According to DFT-r2SCAN, the point defect P$_{Se}$ in BeZnSeTe (space group R3m) (1 out of 7) has a calculated widest gap near the Fermi level of 2.081 eV.

According to DFT-r2SCAN, Sr$_{3}$YIrO$_{6}$ (space group R$\bar{3}$c) (temperature: 300 K) has a lattice thermal conductivity (a) of 4.3 W/(m K), a lattice thermal conductivity (b) of 4.3 W/(m K) and a lattice thermal conductivity (c) of 7.7 W/(m K).

According to r²SCAN+rVV10, a film of zircon-type YVO$_{4}$ (100) on α-GaGeTe (0001) has a work of separation of 0.29 J/m², a shortest distance across of 3.21 Å and an interface dipole of 0.03 eV.

According to PET-MAD-S 1.6 (machine-learned potential), Ta$_{2}$HfMoP$_{4}$ (space group P3m1) has a lowest optical phonon at the zone centre (negative if imaginary) of 90.13 cm⁻¹.

According to DFT-r2SCAN, ScCu2Zn5 (space group Immm) has a wavelength (dip in reflectance) of 410 nm and a reflectance (dip in reflectance) of 56 %.

According to DFT-r2SCAN, the (001) surface of Ba2ZnSi2O7 (space group C2/c) (ending in half a plane of ZnO over O, from the bulk band edges) has a surface electron affinity of 2.2 eV.

At the r²SCAN+D3(BJ) level, Ga8RhSe7 (space group C2/m) (close pair) (remark: doubtful) shows a net spin moment of the cell of 0.444 μB and a largest spin moment on one atom of 0.157 μB.

At the DFT-PBEsol level, Zn$_{2}$Pb$_{2}$SeS$_{3}$ (space group Pm) shows a formation energy of -0.6 eV/atom.

According to DFT-r2SCAN, chalcopyrite LiGaTe$_{2}$ has a shear modulus of 15 GPa and a Young's modulus of 37 GPa.

At the DFT-r2SCAN level, Zr$_{4}$CoCu$_{3}$ (space group Pmm2) shows a plasma frequency of 2.19 eV, a rms Fermi velocity of 2.29 ×10⁵ m/s, a resistivity times mean free path of 26.2 ×10⁻¹⁶ Ω m², a lowest plasma frequency of 1.43 eV, a highest plasma frequency of 2.93 eV and a resistivity times mean free path along best axis of 16.0 ×10⁻¹⁶ Ω m².

At the PBEsol+DMFT at 600 K with J = 0.55 eV and a fixed double counting level, Mn$_{2}$GeC (space group P6$_{3}$/mmc) (j: 0.55, double counting: fixed, bands: pbesol, kelvin: 600) shows a magnetic ions' share of the states at the poorer edge of the gap by DMFT, taken as 0 if there is no gap or a wide band sets it of 0.00 %.

At the DFT-r2SCAN level, Cs$_{3}$YF$_{6}$ (space group P2$_{1}$/c) shows an energy above hull of 7 meV/atom, a cohesive energy of 4.71 eV/atom and a density of 4.19 g/cm³.

At the DFT-r2SCAN level, La$_{3}$NbO$_{4}$Se$_{2}$F$_{2}$ (space group Pnma) shows an electron mass (along b) of 0.81 m_e and an electron mass (along a) of 15 m_e.

According to DFT-r2SCAN, LaNbGe (space group P4/nmm) has a formation energy of -0.6 eV/atom.

According to r²SCAN+rVV10, Cs$_{2}$Ag$_{2}$TiS$_{4}$ (space group P4$_{2}$/mcm) has an electron density of states mass of 0.95 m_e, an effective density of conduction states at 300 K of 2.3e+19 per cm³, a distance to the next conduction band of 0.13 eV, a hole mass of 0.71 m_e, a hole density of states mass of 0.83 m_e and an effective density of valence states at 300 K of 1.9e+19 per cm³.

At the DFT-HSE06 level, V$_{2}$TaNbC$_{4}$ (space group Pmmm) shows a volume of 10 Å³/atom.

At the r²SCAN+U shifted to the HSE06 gap level, Ti$_{3}$Sn$_{2}$V(PO$_{4}$)$_{6}$ (space group R3) shows a calculated onset above band gap of 0.02 eV, an onset of direct absorption at 10 per μm of 1.65 eV, a direct absorption at 589 nm of 0.00 per μm and an efficiency of an ideal solar cell 0.5 μm thick by direct absorption of 9.0 %.

At the HSE06 with spin–orbit coupling level, holes in Ba4InTaO8 (space group Cmmm) shows a highest power factor over relaxation time (300 K) of 15 ×10¹⁰ W/(m K² s), a highest power factor over relaxation time (600 K) of 28 ×10¹⁰ W/(m K² s) and a highest power factor over relaxation time (900 K) of 33 ×10¹⁰ W/(m K² s).

At the r²SCAN+rVV10 with HSE06 band edges level, C2/m Ga2O3(100) on C2/c Y2GeO5(10-1) shows a valence offset (film less substrate) of -0.04 eV and a conduction offset (film less substrate) of -1.73 eV.

According to DFT-r2SCAN, BaVTeO$_{6}$ (space group P$\bar{3}$1c) has a hole mass (in the ab plane) of 4.5 m_e.

According to DFT-r2SCAN, Pd$_{5}$CuBi$_{2}$ (space group Pmma) has a volume of 17 Å³/atom.

According to DFT-r2SCAN, the (102) surface of Fe11Co5 (space group P4/mmm) has a surface energy of 2.8 J/m2.

At the r²SCAN+rVV10 level, Ge$_{4}$(CO$_{3}$)Br$_{6}$·H$_{2}$O (space group P2$_{1}$/m) shows a formation energy of -0.8 eV/atom.

At the r²SCAN+rVV10 level, Ba$_{5}$In$_{4}$Te$_{4}$S$_{7}$ (space group Imm2) shows an isochoric specific heat at 298 K of 0.253 J/(g K).

At the DFT-r2SCAN level, CaCu5-type YCu$_{5}$ (space group P6/mmm) shows a percent change of axes for 1 percent of volume (a) of 0.36 and a percent change of axes for 1 percent of volume (c) of 0.27.

According to r²SCAN+D3(BJ), ZrSn$_{2}$S$_{3}$Se$_{3}$ (space group P3m1) has a lattice constant a of 3.738 Å, a lattice constant c of 18.18 Å, a density of 4.997 g/cm³, a mean distance to the nearest neighbour of 2.619 Å, a shortest distance from Sn to its first shell of neighbours of 2.595 Å and a longest distance from Sn to its first shell of neighbours of 2.684 Å.

At the DFT-r2SCAN level, Sr$_{2}$CaSn$_{6}$ (space group C2/m) shows a colour CIELAB (L*) of 81, a colour CIELAB (a*) of 0.00, a colour CIELAB (b*) of 1 and a colour CIELAB (C*) of 1.

At the DFT-HSE06 level, the (100) facet of InPS$_{4}$ (space group I$\bar{4}$) (S-terminated, with S and InP beneath, from the bulk band edges) shows a surface ionization energy of 7.1 eV.

At the DFT (LDA) level, KTlS (space group P2$_{1}$/m) shows a shear modulus (Hill average) of 11.00 GPa, a Young's modulus (Hill average) of 28.52 GPa, a Poisson's ratio (Hill average) of 0.296, a longitudinal speed of sound in a polycrystal of 2.684 km/s and a transverse speed of sound in a polycrystal of 1.445 km/s.

At the DFT-r2SCAN level, Mg$_{3}$Ir$_{2}$P$_{2}$ (space group C2/m) shows a net magnetic moment of 0.0 μB/atom.

At the DFT-r2SCAN level, CaAu2ZnGa2 (space group P-3m1) shows a nearest neighbours (Au–Ga) of 2.53 Å, a nearest neighbours (Au–Zn) of 2.86 Å and a nearest neighbours (Ca–Ga) of 3.22 Å.

According to DFT-r2SCAN, the (110) facet of fluorite-type PtGa$_{2}$ has a work function of 4.7 eV.